Computed values

According to Eliashberg theory (on r2SCAN's linear response, with PBEsol's spin-orbit correction), HfZrC (C2/m, no. 12) has a product λ⟨ω²⟩ of EPC constant and mean square phonon frequency in r2SCAN, with any SOC correction of 448 meV² and a logarithmically averaged phonon energy ħω_log of 20.5 meV.